Calculated properties

(010)-oriented strontium metavanadate surface (space group C2/m, no. 12), d_slab = 5.4 Å; DFT (r2SCAN); nearest-neighbor distance averaged over all atoms 1.769 Å; distance between the top and bottom atomic planes of the slab 5.235 Å; shortest nearest-neighbor distance 1.603 Å
MgCoAs (magnesium cobalt arsenide) (space group Pnma, no. 62), (110)-oriented surface, d_slab = 5.0 Å; DFT (r2SCAN); nearest-neighbor distance averaged over all atoms 2.414 Å; distance between the top and bottom atomic planes of the slab 4.744 Å; shortest nearest-neighbor distance 2.242 Å